| Compound | Space group | Case | Method | Remark | net spin moment [μB/atom] |
|---|---|---|---|---|---|
| intermetallic MnIr2Ni6(100) | P-1 | slab thickness = 8.6 Å | DFT-LDA | not the ground state | 0.73 |
| LuPtSi2 (lutetium platinum silicide) | Cmcm | - | r2SCAN meta-GGA | - | 0.00 |
| NiAsO3 | R3 | - | r²SCAN+U | - | 0.00 |
| DySBr | Pmmn | - | rVV10 | - | 1.67 |